* orthorhombic C12H6F2N2O4Zn [#43]: r2SCAN+rVV10 convex hull distance ΔE_hull 281 meV per atom, E_coh 5.33 eV/atom, crystallographic density Dx 2.01 g cm⁻³